{"compound": "Ba7As3", "space_group": "P63mc", "method": "r2SCAN+rVV10", "remark": "metallic, and in good metals electrons carry most of the heat", "B/G": 1.71, "longitudinal sound velocity [km s⁻¹]": 2.76, "shear wave velocity [km s⁻¹]": 1.58, "average speed of sound [km s⁻¹]": 1.76, "Debye temperature TD [K]": 150, "κph,min [W/(m·K)]": 0.27}
{"compound": "AgAuF6", "space_group": "P312", "method": "DFT (r2SCAN)", "B/G": 3.10, "longitudinal sound velocity [km s⁻¹]": 3.04, "shear wave velocity [km s⁻¹]": 1.44, "average speed of sound [km s⁻¹]": 1.62, "Debye temperature TD [K]": 197, "κph,min [W/(m·K)]": 0.55}
{"compound": "TiWNi6", "space_group": "P-6m2", "method": "DFT (r2SCAN)", "remark": "metallic, and in good metals electrons carry most of the heat", "B/G": 2.26, "longitudinal sound velocity [km s⁻¹]": 6.05, "shear wave velocity [km s⁻¹]": 3.19, "average speed of sound [km s⁻¹]": 3.57, "Debye temperature TD [K]": 471, "κph,min [W/(m·K)]": 1.4}
{"compound": "Pd4Au3Sn", "space_group": "I4/mmm", "method": "DFT (r2SCAN)", "remark": "metallic, and in good metals electrons carry most of the heat", "B/G": 4.32, "longitudinal sound velocity [km s⁻¹]": 3.85, "shear wave velocity [km s⁻¹]": 1.62, "average speed of sound [km s⁻¹]": 1.83, "Debye temperature TD [K]": 214, "κph,min [W/(m·K)]": 0.61}